According to DFT-r2SCAN, ZnAg2Sr (R3m, #160) has an a of 4.581 Å, a c-axis lattice parameter of 16.09 Å, a density of 6.281 g cm⁻³ and an average nearest-neighbor distance ⟨d_NN⟩ of 2.822 Å.
According to DFT-r2SCAN, Sc3GaAl2N6 (Cm) has an a of 11.39 Å, a b of 3.357 Å, a c-axis lattice parameter of 7.697 Å, a density of 3.889 g cm⁻³, an average nearest-neighbor distance ⟨d_NN⟩ of 1.962 Å and a cell angle beta (conventional cell) of 96.49 degrees.